crystal, space group, case, theory, ΔE_ads of undissociated N₂ at the r²SCAN level [eV]
ThMn3Al2, Cmmm, (010) surface, r²SCAN, -2.54
HfMoSi (hafnium molybdenum silicide), Pnma, (101) face, r²SCAN, -2.19